| Compound | Space group | System | Functional | Remark | Result |
|---|---|---|---|---|---|
| CeYGeCl2 | P3m1 | - | r2SCAN+rVV10 | - | distance between the nearest yttrium and chlorine atoms 2.84 Å; distance between the nearest yttrium and germanium atoms 2.90 Å; distance between the nearest cerium and chlorine atoms 2.91 Å |
| La3Ga4Al4 | Immm | - | r²SCAN | - | 11 component of the elastic stiffness tensor in Voigt notation 102 GPa; 12 component of the elastic stiffness tensor in Voigt notation 44.0 GPa; 13 component of the elastic stiffness tensor in Voigt notation 46.0 GPa; 22 component of the elastic stiffness tensor in Voigt notation 150 GPa; 23 component of the elastic stiffness tensor in Voigt notation 44.1 GPa; 33 component of the elastic stiffness tensor in Voigt notation 152 GPa |
| BaMg5As4 | P-3m1 | aluminum-for-magnesium substitution, 2d (1/3, 2/3, z) with z = 0.21 | r2SCAN with HSE06 band edges | - | (+1/0) thermodynamic transition level above the valence band edge 1.37 eV; donor ionization energy (+1/0) 0.02 eV |
| amorphous Zr75Mo25 | - | - | r²SCAN | a learned potential made the glass; this method failed its lab check | κe + κL at 100 K 2.31 W/mK; κe + κL at 150 K 3.28 W/mK; κe + κL at 200 K 4.21 W/mK; κe + κL at 250 K 5.12 W/mK; κe + κL at 400 K 7.87 W/mK; κe + κL at 500 K 9.72 W/mK |
| TlHgAlCl4 | C2/m | - | r2SCAN+rVV10 | - | average volume per atom 33.8 Å3/atom |
| InVSbF6 | P3 | - | GW (G0W0 from r2SCAN) | - | calculated energy band gap 3.18 eV |
| Li2MgCdHfO5 | Cm | - | HSE | - | calculated direct band gap 4.95 eV; calculated SOC-corrected band gap 4.94 eV |
| Ca4ZrN4 | P-1 | (2-21) surface, terminated by Ca4ZrN4 over Ca4ZrN4, from the bulk band edges | HSE | - | valence band maximum below the vacuum level 3.08 eV |
| Pt3Se2 | R32 | - | r²SCAN | - | average volume per atom 18.8 Å3/atom |
| LaAu3Ga7 | R-3c | - | r²SCAN | - | imaginary part of the interband dielectric function at 0.5 eV 42; imaginary part of the interband dielectric function at 0.75 eV 45; imaginary part of the interband dielectric function at 1 eV 56; imaginary part of the interband dielectric function at 1.25 eV 57; imaginary part of the interband dielectric function at 1.5 eV 49; imaginary part of the interband dielectric function at 2 eV 33 |
| Sc6CoCu5 | Immm | - | r²SCAN | - | crystallographic density Dx 5.34 g/cm³ |
| BaSr2CaTe4 | Cmmm | - | GGA-PBEsol | doubtful | average electron effective mass 0.35 m₀ |